Within DFT (PBE), orthorhombic Ba₂ScNbO₆ (space group Pmm2, no. 25) is found to have a unit-cell volume of 146.4 Å³ and a number of formula units Z of 1.